Calculated properties

[PET-OMat-S (machine-learned potential)] In₅Cu₂Ag [Cm, monoclinic]: unit cell volume = 344.4 Å³, number of atoms in the cell = 16
[r²SCAN] NaH₂N [P2₁/m, monoclinic]: volume of the conventional unit cell = 75.21 Å³, number of atoms in the cell = 8, volume per atom = 9.401 Å³
[SevenNet-0 (machine-learned potential)] AlCu₃ [Pmmm, orthorhombic]: conventional cell volume = 49.91 Å³, number of atoms in the cell = 4
[GGA-PBE] β-BiFeO3 [Pnma]: volume of the conventional unit cell = 241.5 Å³, number of formula units Z = 4, volume per atom = 12.08 Å³